1. α-BeH2: SCAN modulus of elasticity in shear (isotropic) 26.2 GPa, E_iso 59.5 GPa, ν (polycrystalline) 0.134, single-crystal elastic constant C11 50.1 GPa, single-crystal elastic constant C12 2.5 GPa, single-crystal elastic constant C13 2.9 GPa